Calculated properties

r2SCAN meta-GGA run on Hf2Pt2AlBi (space group I-42d) finished: average Bader volume of Hf = 14.9 Å³, average Bader volume of Pt = 30.8 Å³, average Bader volume of Al = 8.7 Å³, average Bader volume of Bi = 26.5 Å³